DFT results

compound	functional	remark	valence band offset of the film with respect to the substrate [eV]	conduction band offset of the film with respect to the substrate [eV]
P-4m2 AlInAs2(100) [zincblende (110)] on P-4m2 AlInP2(100) [zincblende (110)]	r2SCAN+rVV10	not checked against measurements	0.50	-0.17
tetragonal Rb₂HgO₂ (001)/cubic RuSi (100) junction	r2SCAN+rVV10 with HSE06 band edges	-	-1.58	1.12
tetragonal BaZrN₂ (001)/cubic Ca₃SnO (100) junction	r2SCAN+rVV10 with HSE06 band edges	-	-2.62	-0.87
cubic InAs (110)/zinc-blende ZnTe (110) junction	r2SCAN+rVV10 with HSE06 band edges	-	0.150	-1.59
cubic InSb (110)/trigonal CdAs₂O₆ (10-11) junction	r2SCAN+rVV10 with HSE06 band edges	-	3.59	-0.54
tetragonal ZnSnP₂ (100)/cubic GaP (100) junction, coincidence cell 2	r2SCAN+rVV10 with dielectric-dependent hybrid r2SCAN band edges	not checked against measurements	0.17	-0.36
Fm-3m SrO(100) on Fddd Sc2S3(001)	r2SCAN+rVV10 with HSE06 band edges	-	-1.07	1.77
cubic AlSb (110)/orthorhombic YAlO₃ (001) junction	r2SCAN+rVV10 with HSE06 band edges	-	3.64	-2.16
β-YSF (0001)/β-BaO₂H₂ (001) junction	r2SCAN+rVV10 with HSE06 band edges	-	0.69	-2.25
P21/c ZnAs2(010) on R-3m RbDyS2(10-14)	r2SCAN+rVV10 with HSE06 band edges	4f levels left out	0.00	-2.26
hexagonal Si₃N₄ (10-10)/rhombohedral GeSb₂Te₄ (0001) junction	r2SCAN+rVV10 with HSE06 band edges	-	-1.86	3.71
orthorhombic AlInN₂ (010) [wurtzite (10-10)]/hexagonal AlN (11-20) junction	r2SCAN+rVV10 with HSE06 band edges	-	0.94	-2.19
orthorhombic SrSnO₃ (010)/cubic CaS (100) junction	r2SCAN+rVV10 with HSE06 band edges	-	-1.78	-1.60
cubic AlP (110)/tetragonal InGaP₂ (100) [zincblende (110)] junction, coincidence cell 3	r2SCAN+rVV10 with HSE06 band edges	this method missed its lab check	-0.88	-0.39
tetragonal Ca₄As₂O (001)/orthorhombic GeAsSe (001) junction	r2SCAN+rVV10 with HSE06 band edges	-	1.28	0.86
hexagonal BN (0001)/rock-salt NiO (100) junction	r2SCAN+rVV10 with HSE06 band edges	-	-0.95	-0.06
tetragonal SnO₂ (101)/wurtzite-derived Mg₂PN₃ (100) junction	r2SCAN+rVV10 with HSE06 band edges	-	-1.11	-3.41
cubic AlSb (111)A/cubic InP (111)B junction, coincidence cell 4	r2SCAN+rVV10 with dielectric-dependent hybrid r2SCAN band edges	not checked against measurements	0.78	0.92
tetragonal ZnSnP₂ (100)/tetragonal AlGaAs₂ (001) [zincblende (100)] junction, coincidence cell 2	HSE06	not checked against measurements	-0.06	-0.11
orthorhombic Sr₃As₄ (010)/rhombohedral Ba₂NF (0001) junction	r2SCAN+rVV10 with HSE06 band edges	-	0.234	-0.474
rhombohedral Ca₂PI (10-11)/cubic CaF₂ (111) junction, coincidence cell 2	r2SCAN+rVV10 with HSE06 band edges	-	5.51	-1.65
cubic LiCl (100)/pyrochlore Ca₂Ta₂O₇ (100) junction, coincidence cell 2	r2SCAN+rVV10 with HSE06 band edges	-	-3.15	1.04
rhombohedral CuGaO₂ (01-12)/half-Heusler VFeSb (100) junction	r2SCAN+rVV10 with HSE06 band edges	-	-1.32	-0.319
cubic OsSi (100)/cubic Si (111) junction, coincidence cell 2	r2SCAN+rVV10 with HSE06 band edges	-	0.495	0.173